Computed values

Task: estimate the r2SCAN+rVV10 shifted to the HSE06 gap result for C3H5N (Pnma).
Answer: direct absorption onset at α = 1 μm⁻¹ 8.00 eV, theoretical absorption edge offset above Eg 0.34 eV, direct absorption onset at α = 10 μm⁻¹ 8.26 eV, α at 589 nm (direct transitions only) 0.00 per μm and ideal PCE at 0.5 μm absorber thickness (direct transitions only) 0.0 %

Q: What does r2SCAN+rVV10 shifted to the HSE06 gap give for Fr3MgH5 (I4/mcm)?
A: The direct absorption onset at α = 1 μm⁻¹ is 3.27 eV, the theoretical absorption edge offset above Eg is 0.14 eV, the direct absorption onset at α = 10 μm⁻¹ is 4.51 eV, the α at 589 nm (direct transitions only) is 0.00 per μm and the ideal PCE at 0.5 μm absorber thickness (direct transitions only) is 2.2 %.